Calculated properties

CaMg3Ag4 in P4/mmm was studied in r2SCAN, where its avg. Im ε_inter for λ from 800 to 2500 nm equals 34.